r2SCAN+U+rVV10 predicts that CrI3 (R-3) (at 600 K) has a lattice thermal conductivity (k_L) of 1.2 W/(m·K), an isotopically pure lattice thermal conductivity of 1.2 W/(m·K), a phonon thermal conductivity κ_ph in grains of size 100 nm of 0.97 W/(m·K), a thermal diffusivity due to phonons of 0.99 mm²/s, a C_V of 1.19 MJ/(m³ K) and a heat-capacity-weighted relative anharmonic linewidth (% of phonon frequency) of 2.6.
r2SCAN+DMFT at 600 K with a fixed double counting gives BiPd2Te3 (P-3m1) a magnetic-ion character at the poorer band edge in DMFT, set to 0 if gapless or if a wide band determines the gap of 0.00 %.
r2SCAN+rVV10 predicts that Y3Au3Bi4 (I-43d) has an average partial charge on yttrium by Bader partitioning of 1.76 e, an average partial charge on gold by Bader partitioning of -1.24 e and an average partial charge on bismuth by Bader partitioning of -0.39 e.
derived from AMSET without the carriers' screening of phonons (r2SCAN's bands fitted to HSE06's, with spin-orbit coupling), and from the phonons' Boltzmann equation (r2SCAN+rVV10) predicts that Sr2P2Se6 (P2_1/c) has a maximum p-type thermoelectric figure of merit at 600 K (κ_L scaled from 300 K) of 0.189.
r2SCAN predicts that Sc3FeGa3Sn2 (P-62m) has a largest on-site spin moment (sphere-integrated) of 1.45 Bohr magnetons.
r2SCAN predicts that Sc6BiAs2P3 (C2/m) (remark: metallic, and in good metals electrons carry most of the heat) has a K/G of 1.59, a longitudinal sound velocity v_L of 5.87 km/s, a S-wave velocity V_S of 3.43 km/s, an average acoustic velocity of 3.81 km/s, a characteristic Debye temperature Θ of 413 K and a κ_min of 0.94 W/(m·K).
r2SCAN gives La2Ag6Zn (P-3m1) a V_zz at the La nucleus of -1.21 ×10²¹ V/m², a η_Q(La) of 0.00, a La quadrupolar coupling constant C_Q (absolute value) of 6.00 MHz, a La NQR frequency ν_NQR (highest line) of 1.29 MHz, a V_zz at the Ag nucleus of 5.31 ×10²¹ V/m² and a η_Q(Ag) of 0.50.
r2SCAN with HSE06 band edges predicts that Ga incorporated on the Sn sublattice in pyrite-type SnO2 (at the chemical potential limit most favorable to the defect) has a formation energy (charge +2, Fermi level at VBM) of 0.61 eV, a formation energy (charge +1, Fermi level at VBM) of 1.49 eV, a formation energy (charge 0, Fermi level at VBM) of 2.43 eV and a formation energy (charge -1, Fermi level at VBM) of 3.42 eV.
LDA predicts that CdZnSeTe (R3m) (remark: doubtful: it includes the strain energy of another functional's geometry) has a ΔH_f of -0.41 eV/atom.
HSE06 gives Sr2MnO2F2 (I4/mmm) (remark: not the ground state) a V/N of 14.5 Å³ per atom.
LDA gives AlBN2 (Pm) (-1% [100] uniaxial strain) (remark: doubtful: it relaxed to a cell whose proportions differ from the given one's by over 8%) a V/N of 8.6 Å³ per atom.
r2SCAN predicts that VNi9Ga2 (P4/mmm) has a Curie temperature of 51 K, a MFA critical temperature T_c of 71 K and a T_CW of 55 K.
LDA gives Cd2HgSSe2 (P3m1) (remark: without LO-TO splitting) a highest-frequency Γ mode without LO–TO splitting of 265 cm^-1.
r2SCAN gives hexagonal InGaO3 (P6_3/mmc) (-1.5% [11-20] uniaxial strain) a softest optical mode frequency at q = 0 (negative if unstable) of 85.57 cm^-1, an average ε_∞ of 4.080 and a mean long-wavelength refractive index of 2.020.
r2SCAN predicts that Lu2Co17 (P6_3/mmc) has an average partial charge on lutetium by Bader partitioning of 1.65 e and an average partial charge on cobalt by Bader partitioning of -0.19 e.
r2SCAN predicts that UAmS3 (Pnma) has a U-projected spin moment magnitude from a calculation with spin-orbit coupling of 2.07 Bohr magnetons, an Am-projected spin moment magnitude from a calculation with spin-orbit coupling of 5.99 Bohr magnetons and a total spin magnetization with SOC of 8.73 μB per formula unit.
r2SCAN predicts that Ca3Pd4Ga4 (I-43m) has an average partial charge on calcium by Bader partitioning of 1.41 e, an average partial charge on palladium by Bader partitioning of -1.01 e and an average partial charge on gallium by Bader partitioning of -0.05 e.
r2SCAN+rVV10 gives BaAuSb (P6_3/mmc) an average Bader volume per Ba atom of 27.4 Å³, an average Bader volume per Au atom of 30.2 Å³ and an average Bader volume per Sb atom of 34.4 Å³.
r2SCAN gives Ca2RhNiGe2 (P-4m2) a V/N of 19.7 Å³ per atom.
r2SCAN gives the (111) surface of Pt3Al (Pm-3m) (ending in Pt3Al over Pt3Al) a surface energy of 1.78 J/m2.
HSE06 + spin-orbit coupling predicts that electron carriers in defect chalcopyrite ZnIn2Se4 has a S at carrier concentration 1e+18 cm⁻³ and T = 900 K of -405 μV/K, a S at carrier concentration 1e+19 cm⁻³ and T = 900 K of -216 μV/K and a S at carrier concentration 1e+20 cm⁻³ and T = 900 K of -78 μV/K.
r2SCAN gives TbWB4 (Pbam) a K/G of 1.11, a longitudinal sound velocity v_L of 7.11 km/s, a S-wave velocity V_S of 4.55 km/s, an average acoustic velocity of 5.00 km/s, a characteristic Debye temperature Θ of 676 K and a κ_min of 1.9 W/(m·K).
r2SCAN predicts that SrCaSi2F12 (R-3m) has a density of 3.82 g/cc, a formation energy with respect to competing phases of 21 meV per atom and a cohesive energy E_c of 5.22 eV/atom.
r2SCAN+U gives TiO (Cm) a calculated band gap E_g of 0.00 eV.